First-principles data

At the TASK level, a sheet of Ge2Bi2Se5 shows an electron effective mass of 0.14 electron masses.

At the DFT (r2SCAN) level, CaGe2HfO7 (space group C2) shows an electron effective mass of 0.47 electron masses.